- tetragonal BaPbGe2O6 (P4/mmm, tetragonal): DFT (PBE) unit cell volume (10 atoms) 122.3 Å³
- orthorhombic Ca-Mg-Ni compound Ca2MgNi2 (Immm, orthorhombic): DFT (PBEsol) unit cell volume 202.7 Å³, number of formula units Z 2, volume per atom 20.27 Å³
- tetragonal Mn-Fe compound MnFe (P4/mmm, tetragonal): DFT (PBE) (remark: doubtful: the run may have ended in a false, metastable or unconverged electronic or spin state) unit cell volume (2 atoms) 20.95 Å³, volume per atom 10.48 Å³
- cubic gallium monoselenide (Fm-3m, cubic): PBE+D4 unit cell volume 160.8 Å³, number of formula units Z 4, volume per atom 20.10 Å³